r2SCAN predicts that Al2SiO5 (Pnnm) has a slope of E_g(T) at room temperature from lattice expansion alone of -0.06 meV/K, a ΔE_g from zero-point lattice expansion of -38 meV and a ΔE_g(300 K) from thermal expansion (incl. zero-point) of -45 meV.
r2SCAN+U predicts that Cs2KCeBr6 (Fm-3m) has an energy above hull (E_hull) of 27 meV atom⁻¹ and a crystallographic density D_x of 3.55 g cm⁻³.
r2SCAN gives MgPd6Au5 (Immm) a D(E_F) with spin-orbit interaction of 0.49 per eV per atom.
r2SCAN gives Ce4US10 (I4/m) an electron DOS effective mass of 16 m₀, an effective density of states in the conduction band at room temperature of 1.6e+21 cm^-3, an energy distance to the next-lowest conduction band with the same spin orientation of 0.00 eV, an E_CBM(opposite spin) − E_CBM of 0.13 eV, an effective mass of holes of 2.7 m₀ and a DOS effective mass m*_DOS (holes) of 2.3 m₀.